Crystal, Symmetry, Theory, Result
MgCo2Al3, P4/mmm, r²SCAN, resistivity times mean free path along worst axis 15.9 ×10⁻¹⁶ Ω m²; spin polarisation of current 65 %
SrPtAl, Pbcm, r²SCAN, resistivity times mean free path along worst axis 78.6 ×10⁻¹⁶ Ω m²